Computed values

| Formula | Symmetry | Case | Method | E_f [eV/atom] |
|---|---|---|---|---|
| ordered Sn0.5Ge0.5Bi2Se4 | Cm | two-dimensional crystal, 1 monolayer | r2SCAN+D3(BJ) | -0.34 |